Crystal; Space group; Functional; Sommerfeld constant [mJ/(mol K²)]
TiSnTe4; Cmc21; PBEsol+DMFT; 0.894